Simulation summary

MgTi$_2$O$_4$ in No. 63, +3% biaxial strain parallel to (001)
functional: r²SCAN
longest distance from Mg to its first shell of neighbours: 2.248 Å
strain normal to the (001) plane: -1.974 %